With DFT-HSE06, we obtain for In₃SnBr₅ (P2₁2₁2₁) a theoretical band gap of 2.6 eV.